With PBEsol, we obtain for triclinic AgAu3Hg4S4 (#2) (+1.5% biaxial strain in the (100) plane) an average volume per atom of 24.0 Å³/atom. With SevenNet-0+D3(BJ) (machine-learned potential), we obtain for rhombohedral Pb5Hf3Ti2O15 (#160) an average volume per atom of 13.6 Å³/atom. Calculations on Ca2HfRh5Si2 (P4/mbm) with r²SCAN yield an average volume per atom of 16.6 Å³/atom. Calculations on monoclinic Zr2NiSb (#11) with r²SCAN yield an average volume per atom of 19.8 Å³/atom. Calculations on orthorhombic Bi(TeO3)F (#29) with r²SCAN yield an average volume per atom of 15.2 Å³/atom. With r2SCAN+rVV10, we obtain for orthorhombic Cs2LiGaP2 (#72) an average volume per atom of 26.7 Å³/atom. With r²SCAN, we obtain for tetragonal Ca8La4Ni3Ti6N18 (#139) an average volume per atom of 14.7 Å³/atom. Calculations on orthorhombic V11Mo (#71) (+0.75% uniaxial strain along [010]) with PBEsol yield an average volume per atom of 13.2 Å³/atom.